DFT results

Q: What does r2SCAN meta-GGA give for cubic IrMnSn in F4̄3m, no. 216?
A: The volume of the unit cell (12 atoms) is 232.9 Å³.

Task: estimate the r²SCAN+D3(BJ) result for trigonal GaGePSe in P3m1, no. 156.
Answer: volume of the unit cell (Z = 1) 92.43 Å³

Q: What does MACE-MPA-0 (machine-learned potential) give for HfRhCuAl in F-43m?
A: The volume of the unit cell is 246.6 Å³ and the number of formula units Z is 4.

Q: What does r2SCAN meta-GGA give for orthorhombic Mo₂N₂RuTi in Imm2, no. 44?
A: The volume of the unit cell is 140.8 Å³ and the number of atoms in the cell is 12.

Q: What does DFT (PBEsol) give for Li2Ca4PNSe2 in I4/mmm?
A: The volume of the unit cell is 425.2 Å³, the number of formula units Z is 2 and the volume per atom is 21.26 Å³.

Task: estimate the r2SCAN meta-GGA result for orthorhombic Fe₃Ge₂Rh₃ in Pmmm, no. 47.
Answer: volume of the unit cell (Z = 1) 106.1 Å³ and volume per atom 13.26 Å³

Task: estimate the MACE-MPA-0 (machine-learned potential) result for rhombohedral InPd₃Sr₂ in R3̄m, no. 166.
Answer: volume of the unit cell (hexagonal axes, 18 atoms) 405.7 Å³

Q: What does mBEEF give for antiperovskite InNSc₃ in Pm3̄m, no. 221?
A: The volume of the unit cell (Z = 1) is 89.64 Å³.

Q: What does r²SCAN+rVV10 give for rhombohedral LuMg₃RbSe₅ in R3m, no. 160?
A: The volume of the unit cell (hexagonal axes) is 818.4 Å³, the number of formula units Z is 3 and the volume per atom is 27.28 Å³.

Task: estimate the PET-OMat-S (machine-learned potential) result for rhombohedral GaPdSn in R3m, no. 160.
Answer: volume of the unit cell (hexagonal axes, Z = 3) 177.0 Å³

Task: estimate the DFT (PBE) result for orthorhombic AgNi in Cmmm, no. 65.
Answer: volume of the unit cell (Z = 2) 58.41 Å³

Task: estimate the r²SCAN+rVV10 result for trigonal Pt₂Se₄Zr in P3̄m1, no. 164.
Answer: volume of the unit cell 1394 Å³ and number of atoms in the cell 63

Task: estimate the HSE06 hybrid DFT result for orthorhombic NiSn₄ in Fmmm, no. 69.
Answer: volume of the unit cell (Z = 4) 469.4 Å³

Task: estimate the DFT (PBE) result for orthorhombic PdPtSi₂ in Pmn2₁, no. 31.
Answer: volume of the unit cell 121.7 Å³ and number of atoms in the cell 8

Task: estimate the DFT (PBEsol) result for monoclinic GeMg₂O₆Si in Cc, no. 9.
Answer: volume of the unit cell 456.0 Å³, number of formula units Z 4 and volume per atom 11.40 Å³

Task: estimate the GFN1-xTB (tight binding) result for cubic AlAs in Pa3̄, no. 205.
Answer: volume of the unit cell (16 atoms) 310.3 Å³ and volume per atom 19.39 Å³